Simulation summary

## Na3AlO3 (C2/m, no. 12)
DFT (r2SCAN) results
volume of the conventional unit cell (28 atoms): 360.6 Å³
volume per atom: 12.88 Å³

## Ac4Cd5In3 (P3m1, no. 156)
r2SCAN+rVV10 results
volume of the conventional unit cell: 361.6 Å³
number of atoms in the cell: 12

## HfV5Cr2 (I4/mmm, no. 139)
DFT (r2SCAN) results
volume of the conventional unit cell (16 atoms): 219.1 Å³

## Cu4Ag2Al9 (C2, no. 5)
EAM (force field) results
volume of the conventional unit cell: 466.4 Å³
number of atoms in the cell: 30

## Ti4WCo5 (P4/mmm, no. 123)
DFT (r2SCAN) results
volume of the conventional unit cell (Z = 1): 133.8 Å³

## SrAuO2 (C2/m, no. 12)
PBE0 results
volume of the conventional unit cell: 253.3 Å³
number of formula units Z: 4

## Sr2NiNbO6 (I4/m, no. 87)
DFT (r2SCAN) results
volume of the conventional unit cell (Z = 2): 239.8 Å³
volume per atom: 11.99 Å³

## FeSi2 (I4/mcm)
DFT (r2SCAN) results
remark: not the ground state
volume of the conventional unit cell: 146.2 Å³
number of formula units Z: 4
volume per atom: 12.18 Å³

## Au2Ga2SiO4 (R-3)
DFT (r2SCAN) results
volume of the conventional unit cell (hexagonal axes): 906.1 Å³
number of formula units Z: 6

## Sn3Ge8C (P3m1, no. 156)
DFT-PBEsol results
volume of the conventional unit cell: 285.0 Å³
number of atoms in the cell: 12

## TaNi2P2 (P-3m1, no. 164)
r2SCAN+rVV10 results
volume of the conventional unit cell (5 atoms): 66.48 Å³

## zinc-blende AlAs (F-43m, no. 216)
DFT (r2SCAN) results
volume of the conventional unit cell (Z = 4): 182.9 Å³